Calculated properties

When Sc4GeBiSe2 (P2/m) is calculated with r2SCAN meta-GGA, the C$_{44}$ is 55.8 GPa, the C$_{55}$ is 55.4 GPa, the C$_{66}$ is 50.5 GPa, the C$_{15}$ is -12.9 GPa, the C$_{25}$ is 11.8 GPa and the C$_{35}$ is 3.4 GPa. We ran r2SCAN+rVV10 shifted to the HSE06 gap on Rb$_{2}$Se$_{2}$Te (Cmc2$_{1}$, No. 36) and found that its index of refraction along a at a wavelength of 589 nm is 3.94, its refractive index along the b axis at 589 nm is 2.24 and its n (E ∥ c, λ = 589 nm) is 3.02.